Computed values

Task: estimate the DFT-r2SCAN result for Li3NaCl4 (Pm-3m).
Answer: volume of the unit cell 144.5 Å³ and number of formula units Z 1

Task: estimate the r2SCAN+U result for HfNiLi2O4 (P4122).
Answer: unit-cell volume (32 atoms) 309.1 Å³

Q: What does r2SCAN-L give for OsAl (Pm-3m)?
A: The volume of the conventional unit cell is 27.16 Å³, the number of formula units Z is 1 and the volume per atom is 13.58 Å³.

Task: estimate the rVV10 result for AlSeAt (C2/m).
Answer: unit-cell volume (12 atoms) 404.7 Å³ and volume per atom 33.72 Å³

Q: What does DFT-r2SCAN give for Ga2BaO3S (Imm2)?
A: The unit cell volume is 489.2 Å³, the number of formula units Z is 4 and the volume per atom is 17.47 Å³.

Task: estimate the DFT-PBEsol result for TaHfC2 (R-3m).
Answer: unit cell volume (hexagonal axes) 138.2 Å³ and number of atoms in the cell 12

Q: What does DFT (LDA) give for CuIn2 (P-3m1)?
A: The volume of the unit cell is 118.0 Å³ and the number of formula units Z is 2.

Task: estimate the DFT-r2SCAN result for AlNi12Sb3 (P4/mmm).
Answer: volume of the unit cell 194.4 Å³ and number of atoms in the cell 16